DFT results

| compound | symmetry | theory | electron density-of-states effective mass [m₀] | N_C (300 K) [cm⁻³] | gap to the next-higher conduction band [eV] | effective mass of a hole (m*_h) [m₀] | DOS effective mass m*_DOS (holes) [m₀] | effective valence band density of states (300 K) [cm⁻³] |
|---|---|---|---|---|---|---|---|---|
| XeNO3F | P21/c | r2SCAN+rVV10 | 4.7 | 2.5e+20 | 0.00 | 10 | 8.7 | 6.4e+20 |
| C12H17N3O2 | #2 | r2SCAN+rVV10 | 5.0 | 2.8e+20 | 0.19 | 16 | 10 | 8.4e+20 |